Computed values

Formula & Symmetry & Functional & Unit cell volume [Å³] & Number of atoms in the cell \\
\hline
NeCs$_2$PdBr$_6$ & No. 225 & r2SCAN+rVV10 & 1272 & 40 \\